First-principles data

| Crystal | Space group | Method | Result |
|---|---|---|---|
| Ba2IrSbN | P4/mmm | r2SCAN+rVV10 | stiffness coefficient c11 96.3 GPa; stiffness coefficient c12 28.6 GPa; stiffness coefficient c13 24.6 GPa; stiffness coefficient c33 337 GPa; stiffness coefficient c44 21.6 GPa; stiffness coefficient c66 22.5 GPa |
| C9H6O7Sr | #2 | r2SCAN+rVV10 | stiffness coefficient c24 0.3 GPa; stiffness coefficient c25 -1.8 GPa; stiffness coefficient c26 -6.9 GPa; stiffness coefficient c34 -6.0 GPa; stiffness coefficient c35 -24.4 GPa; stiffness coefficient c36 -0.7 GPa |